monoclinic Al2CaO4 [P21/m, No. 11], -1.2% uniaxial strain parallel to [100] by PBEsol → lowest optical phonon at the zone centre (negative if imaginary) 155.9 cm⁻¹, mean electronic relative permittivity 3.308, long-wavelength refractive index (mean over directions) 1.819; vs experiment: unstrained Al2CaO4 (P21/c): refractive index = 1.643 (at 589 nm, single value)